Calculated properties

Within r2SCAN, harmonic, at constant volume, LaLi$_{3}$S$_{3}$ [R$\bar{3}$] is found to have a C$_{v}$ (r2SCAN, harmonic, T = 298 K) of 154.7 J/(mol K).
Within r2SCAN+rVV10, harmonic, at constant volume, YSb$_{3}$Se$_{6}$ [P2$_{1}$/m] is found to have a C$_{v}$ (r2SCAN, harmonic, T = 298 K) of 241 J/(mol K).
Ca2Rh [Fm-3m] was studied in r2SCAN, harmonic, at constant volume, where its C$_{v}$ (r2SCAN, harmonic, T = 298 K) equals 72.3 J/(mol K).
ScAsS3 [P21/m] was studied in r2SCAN+rVV10, harmonic, at constant volume, where its C$_{v}$ (r2SCAN, harmonic, T = 298 K) equals 113.0 J/(mol K).
Within r2SCAN, harmonic, at constant volume, L12 yttrium trialuminide (YAl3) is found to have a C$_{v}$ (r2SCAN, harmonic, T = 298 K) of 90.8 J/(mol K).
Ti2NbB6 [P6/mmm] was studied in r2SCAN, harmonic, at constant volume, where its C$_{v}$ (r2SCAN, harmonic, T = 298 K) equals 135.0 J/(mol K).
Within r2SCAN, harmonic, at constant volume, Ga$_{2}$Co$_{4}$Sc$_{9}$Si [P4/mmm] is found to have a C$_{v}$ (r2SCAN, harmonic, T = 298 K) of 373 J/(mol K).
Within r2SCAN, harmonic, at constant volume, RbZr2N3 [P-3m1] is found to have a C$_{v}$ (r2SCAN, harmonic, T = 298 K) of 119.4 J/(mol K).
Within r2SCAN, harmonic, at constant volume, PtCaSr$_{2}$SbTe$_{2}$ [P6$_{3}$/mmc] is found to have a C$_{v}$ (r2SCAN, harmonic, T = 298 K) of 170.1 J/(mol K).
CdIn2GeN4 [Pmn21] was studied in r2SCAN, harmonic, at constant volume, where its C$_{v}$ (r2SCAN, harmonic, T = 298 K) equals 151.2 J/(mol K).
KNa3WO5 [C2/m] was studied in r2SCAN, harmonic, at constant volume, where its C$_{v}$ (r2SCAN, harmonic, T = 298 K) equals 201 J/(mol K).
In$_{2}$BaTe$_{4}$ [Cccm] was studied in r2SCAN, harmonic, at constant volume, where its C$_{v}$ (r2SCAN, harmonic, T = 298 K) equals 170.8 J/(mol K).
Within r2SCAN+rVV10, harmonic, at constant volume, Zn$_{4}$Ba$_{3}$ [Immm] is found to have a C$_{v}$ (r2SCAN, harmonic, T = 298 K) of 172.2 J/(mol K).
MgLi$_{2}$Si [P$\bar{4}$3m] (element: Li) was studied in r2SCAN, harmonic, at constant volume, where its C$_{v}$ (r2SCAN, harmonic, T = 298 K) equals 86.4 J/(mol K).
Within r2SCAN, harmonic, at constant volume, HfNb3C4 [Pm-3m] is found to have a C$_{v}$ (r2SCAN, harmonic, T = 298 K) of 148.8 J/(mol K).
Within r2SCAN+rVV10, harmonic, at constant volume, sodium pertechnetate (NaTcO4) [P2$_{1}$/c] is found to have a C$_{v}$ (r2SCAN, harmonic, T = 298 K) of 112.2 J/(mol K).
Within r2SCAN+rVV10, harmonic, at constant volume, PtScSr [P4/nmm] is found to have a C$_{v}$ (r2SCAN, harmonic, T = 298 K) of 72.0 J/(mol K).
Within r2SCAN+rVV10, harmonic, at constant volume, Sc$_{3}$SbTe$_{2}$ [R$\bar{3}$m] (element: Te) is found to have a C$_{v}$ (r2SCAN, harmonic, T = 298 K) of 142.8 J/(mol K).
Within r2SCAN, harmonic, at constant volume, Sc$_{5}$Si$_{4}$ [P4$_{1}$2$_{1}$2] is found to have a C$_{v}$ (r2SCAN, harmonic, T = 298 K) of 201.6 J/(mol K).
Within r2SCAN, harmonic, at constant volume, PtY$_{2}$Si$_{2}$ [C2/m] is found to have a C$_{v}$ (r2SCAN, harmonic, T = 298 K) of 115.5 J/(mol K).
Within r2SCAN, harmonic, at constant volume, Bi$_{2}$WLu$_{6}$ [P$\bar{6}$2m] is found to have a C$_{v}$ (r2SCAN, harmonic, T = 298 K) of 220.5 J/(mol K).
Within r2SCAN, harmonic, at constant volume, CrZnN$_{2}$ [Pna2$_{1}$] is found to have a C$_{v}$ (r2SCAN, harmonic, T = 298 K) of 74.4 J/(mol K).
sodium hydride (NaH) [Fm$\bar{3}$m] was studied in r2SCAN+rVV10, harmonic, at constant volume, where its C$_{v}$ (r2SCAN, harmonic, T = 298 K) equals 33.2 J/(mol K). As measured, it has a heat capacity of 36.39 J/(mol K) (298 K).
Within r2SCAN+rVV10, harmonic, at constant volume, SrPtIn [Pnma] is found to have a C$_{v}$ (r2SCAN, harmonic, T = 298 K) of 73.2 J/(mol K).